DFT results

At the DFT-r2SCAN level, SnCo3Ge2 (#191) shows a plasma energy (a) of 2.5 eV and a plasma energy (c) of 8.0 eV.